First-principles data

RbNbSBr₄ (space group C2, monoclinic) by derived from HSE06, and from the study of self-trapping (r2SCAN, with the carrier's self-interaction removed), with any spin-orbit correction -> theoretical band gap, with any spin-orbit shift, less the depth of the self-trapped electron's level 2.06 eV